Calculated properties

r2SCAN meta-GGA run on Co20Ga3B6 (Fm-3m) finished: unit-cell volume = 1131 Å³, number of formula units Z = 4, volume per atom = 9.750 Å³
PET-OMat-S (machine-learned potential) run on MgP2W2O10 (P1) finished: conventional cell volume = 197.2 Å³, number of atoms in the cell = 15
r²SCAN+U+rVV10 run on CrF2 (Pbcn) finished: unit cell volume = 149.6 Å³, number of formula units Z = 4
DFT (PBEsol) run on SnGeSe4 (P-42c) finished: volume of the conventional unit cell = 338.2 Å³, number of formula units Z = 2